Calculated properties

Compound & Symmetry & Theory & Result \\
\hline
titanium molybdenum silicide TiMoSi$_4$ & #12 & r2SCAN+D3(BJ)-ATM & cell volume V (12 atoms) 162.5 Å³; volume per atom 13.54 Å³ \\
sodium copper titanium sulfide Na$_2$Cu$_2$TiS$_4$ & #8 & DFT-PBE & cell volume (Z = 2) 376.4 Å³ \\
titanium silver carbide Ti$_2$Ag$_3$C & #164 & DFT (r2SCAN) & unit cell volume 91.80 Å³; number of formula units Z 1; volume per atom 15.30 Å³ \\
magnesium rhodium antimonide Mg$_2$RhSb & #216 & DFT (r2SCAN) & volume of the conventional unit cell (Z = 4) 285.8 Å³ \\